Task: estimate the r2SCAN+D3(BJ) result for C₂₈H₁₂F₄N₄O₂S₂ in No. 2 (remark: doubtful: two programs disagree under rVV10).
Answer: hole mass (harmonic mean over directions) 1.604 m_e

Q: What does DFT-HSE06 give for Ti5Ta in P-62m?
A: The lowest optical phonon at the zone centre (negative if imaginary) is 71.30 cm⁻¹.